Computed values

Calculations on cubic BaSrHf2O6 (barium strontium hafnium oxide) (Fm-3m) with DFT-PBE yield a cell volume of 586.7 Å³ and a number of formula units Z of 4.

With DFT-PBEsol, we obtain for PtAlSi (F-43m) a conventional cell volume of 194.4 Å³, a number of formula units Z of 4 and a volume per atom of 16.20 Å³.

Calculations on orthorhombic Ti2TaCN2 (Imm2) with DFT-r2SCAN yield a unit-cell volume of 121.3 Å³, a number of atoms in the cell of 12 and a volume per atom of 10.11 Å³.

Calculations on orthorhombic MgZn2S3 (magnesium zinc sulfide) (Imm2) with DFT-r2SCAN yield a volume of the unit cell of 247.0 Å³, a number of atoms in the cell of 12 and a volume per atom of 20.58 Å³.

With HISS, we obtain for monoclinic Hf2Ti4PdSb (hafnium titanium palladium antimonide) (Pm) a cell volume of 144.5 Å³ and a number of formula units Z of 1.

Calculations on rhombohedral Mg3ZnSTe3 (R3m) with DFT-HSE06 yield a unit-cell volume (hexagonal axes) of 709.6 Å³, a number of formula units Z of 3 and a volume per atom of 29.57 Å³.

Calculations on cubic ReSTe (F-43m) with DFT-PBEsol yield a cell volume V (48 atoms) of 1009 Å³.

Calculations on CsCl-type potassium bromide with DFT-PBEsol yield a unit cell volume (Z = 1) of 60.28 Å³.

With DFT-PBEsol, we obtain for cubic Sr2ZrTiO6 (strontium zirconium titanium oxide) (Fm-3m) a conventional cell volume (40 atoms) of 516.6 Å³ and a volume per atom of 12.92 Å³.

Calculations on Cs2BaZrS4 (P-3m1) with PET-OMat-S (machine-learned potential) yield a unit cell volume (Z = 1) of 252.6 Å³.

With MACE-MPA-0 (machine-learned potential), we obtain for monoclinic CaZrNb2O8 (calcium zirconium niobium oxide) (C2) a unit cell volume (24 atoms) of 294.7 Å³.

With r2SCAN+rVV10, we obtain for cubic RhAsSe (P213) a conventional cell volume (Z = 4) of 210.6 Å³.

Calculations on hexagonal intermetallic Lu2Mg3Pb3 (P63/mcm) with DFT-r2SCAN yield a volume of the conventional unit cell (Z = 2) of 426.4 Å³ and a volume per atom of 26.65 Å³.

With PET-OMAD-S (machine-learned potential), we obtain for α′-gallium(III) sulfide (Cc) a cell volume (Z = 4) of 426.6 Å³ and a volume per atom of 21.33 Å³.

Calculations on tetragonal AgNaO (silver sodium oxide) (P4/nmm) with DFT (LDA) yield a conventional cell volume of 82.88 Å³ and a number of formula units Z of 2.

Calculations on cubic BaF2 (Fm-3m) with DFT-r2SCAN yield a unit cell volume of 237.7 Å³ and a number of atoms in the cell of 12.

With DFT-PBEsol, we obtain for cubic intermetallic MoZn3 (Pm-3m) a volume of the conventional unit cell of 55.08 Å³, a number of atoms in the cell of 4 and a volume per atom of 13.77 Å³.

With r2SCAN+U+rVV10, we obtain for rhombohedral InCrO3 (indium chromium oxide) (R3c) a unit cell volume (hexagonal axes, Z = 6) of 327.6 Å³ and a volume per atom of 10.92 Å³.

With DFT-r2SCAN, we obtain for W4Fe (I4/m) a volume of the unit cell of 152.3 Å³ and a number of atoms in the cell of 10.

With DFT-r2SCAN, we obtain for hexagonal intermetallic CaPd2Ga (P63/mmc) a volume of the conventional unit cell (8 atoms) of 154.2 Å³ and a volume per atom of 19.28 Å³.

With r2SCAN+rVV10, we obtain for orthorhombic RbBi2IF6 (Imm2) a unit cell volume (20 atoms) of 439.8 Å³ and a volume per atom of 21.99 Å³.

With PET-OMat-S (machine-learned potential), we obtain for trigonal InGa2As3 (indium gallium arsenide) (P3m1) a unit cell volume (6 atoms) of 154.7 Å³.

With MACE-MPA-0 (machine-learned potential), we obtain for monoclinic Pt2RuNiSi4 (platinum ruthenium nickel silicide) (Pm) a volume of the conventional unit cell of 113.9 Å³ and a number of atoms in the cell of 8.

With EAM (force field), we obtain for TiTaW2 (Cmm2) a unit cell volume (8 atoms) of 134.1 Å³.